Formula  Symmetry  System  Method  Wire-grid PER at 365 nm [dB]  Wire-grid polarizer transmittance at 365 nm [%]
Ba₆Pb₁₀Zr₅O₁₆S₁₀  I4/mmm, no. 139  -  Meep, on r2SCAN with the gap of HSE06  40.9  61
Cu₂₃Sn₆  Fm3̄m, no. 225  -  Meep, on r2SCAN  26.0  68
9R Li  R-3m  -  Meep, on r2SCAN  3.7  53
Hf2CoRhSb2  I-42d  gap: G0W0, wavelength: 365, period: 100, width: 30, height: 150  Meep, on r2SCAN with the gap of G0W0 from r2SCAN  50.8  53